Formula & Symmetry & Theory & Result \\
\hline
NiPtAl2 & P4/mmm & r²SCAN+rVV10 & conventional cell volume 52.40 Å³; number of formula units Z 1 \\
Ru & Cmcm & PET-OMat-S (machine-learned potential) & conventional cell volume (4 atoms) 55.08 Å³ \\
sodium titanium oxide (Na$_6$Ti$_7$O$_{14}$) & R$\bar{3}$ & r²SCAN & conventional cell volume (hexagonal axes, Z = 3) 884.5 Å³; volume per atom 10.92 Å³ \\
titanium rhenium boride (TiReB) & Cmcm & r²SCAN & conventional cell volume (12 atoms) 140.5 Å³ \\
AlGaPSb & Pmc2$_1$ & PET-OMAD-S (machine-learned potential) & conventional cell volume (8 atoms) 193.5 Å³ \\
ZrSeS & P3m1 & MS2 & conventional cell volume (3 atoms) 76.83 Å³ \\
intermetallic Ta$_2$CuPdAl$_2$ & C2/m & GGA-PBEsol & conventional cell volume (12 atoms) 176.7 Å³ \\
rock-salt LaTe & Fm$\bar{3}$m & GGA-PBE & conventional cell volume (8 atoms) 273.0 Å³; volume per atom 34.12 Å³ \\